Calculations on Pb4SSeSn2Te4 (C2, No. 5) with DFT-HSE06 yield a volume of the conventional unit cell of 763.7 Å³ and a number of atoms in the cell of 24. Calculations on AgPdO3 (Cmmm) with DFT-r2SCAN yield a unit cell volume of 235.4 Å³ and a number of atoms in the cell of 20. With DFT-r2SCAN, we obtain for ZnGaPS (Pmn21) a volume of the conventional unit cell (8 atoms) of 159.7 Å³. With PBEsol+D3(BJ), we obtain for CdHgTe2 (R3m, No. 160) a cell volume (hexagonal axes) of 803.2 Å³ and a number of formula units Z of 6. With PBE+U, we obtain for rock salt MnO (Fm-3m, No. 225) a volume of the conventional unit cell of 91.68 Å³, a number of atoms in the cell of 8 and a volume per atom of 11.46 Å³. Calculations on AlCTi2 MAX phase with DFT (LDA) yield a unit cell volume (8 atoms) of 106.3 Å³. Calculations on Tl2SrF4 (Pbam) with DFT-PBE yield a cell volume (Z = 2) of 315.6 Å³ and a volume per atom of 22.54 Å³. Calculations on InGaAs2 (Cm) with DFT-r2SCAN yield a unit cell volume of 408.7 Å³ and a number of formula units Z of 4. Calculations on GeSiZr (Fdd2, No. 43) with PET-MAD-S 1.6 (machine-learned potential) yield a unit cell volume of 419.9 Å³ and a number of atoms in the cell of 24. Calculations on Sr2Zn (I4/mcm, No. 140) with DFT-PBEsol yield a conventional cell volume of 438.6 Å³, a number of atoms in the cell of 12 and a volume per atom of 36.55 Å³. With DFT-HSE06, we obtain for Pd2RuSc4Zn (R-3m, No. 166) a unit cell volume (hexagonal axes, Z = 3) of 425.4 Å³. Calculations on zinc-blende GaN (F-43m) with DFT-PBEsol yield a volume of the conventional unit cell (8 atoms) of 91.02 Å³. With PBE+D3(BJ), we obtain for BrI3Sn2 (P3m1, No. 156) a unit-cell volume of 232.2 Å³ and a number of formula units Z of 1. Calculations on AgScSe2 (P-42_1m, No. 113) with DFT-PBEsol yield a unit-cell volume of 167.7 Å³, a number of atoms in the cell of 8 and a volume per atom of 20.96 Å³. With DFT-HSE06, we obtain for Hf3O8Sn (P2, No. 3) a unit cell volume of 144.4 Å³, a number of atoms in the cell of 12 and a volume per atom of 12.03 Å³. Calculations on Cd2MgSe4Zn (I-4, No. 82) with PET-OMat-S (machine-learned potential) yield a unit cell volume of 439.2 Å³ and a number of formula units Z of 2. With Stillinger-Weber (force field), we obtain for Cd4S4SeZn (R3m, No. 160) a unit cell volume (hexagonal axes) of 732.6 Å³ and a number of formula units Z of 3. With DFT-PBE, we obtain for cubic F2Sr (Fm-3m, No. 225) a cell volume of 200.7 Å³ and a number of formula units Z of 4. With DFT-r2SCAN, we obtain for Mo6NaS8 (P-3, No. 147) a unit cell volume (15 atoms) of 251.7 Å³. With DFT-PBEsol, we obtain for Ca2MgSe3 (Cc, No. 9) a conventional cell volume (Z = 4) of 752.8 Å³. With r2SCAN+D3(BJ), we obtain for Hf3ZrS2Se6 (Pm) a unit-cell volume of 296.1 Å³, a number of atoms in the cell of 12 and a volume per atom of 24.68 Å³. Calculations on BrClSn (Pnma, No. 62) with r2SCAN+rVV10 yield a cell volume V of 340.7 Å³, a number of formula units Z of 4 and a volume per atom of 28.39 Å³. Calculations on AgAl3As2Te2 (P-4m2, No. 115) with DFT-PBEsol yield a cell volume (Z = 1) of 210.1 Å³. With r2SCAN+rVV10, we obtain for BiO6RuSr2 (C2/m, No. 12) a unit cell volume (Z = 2) of 283.2 Å³.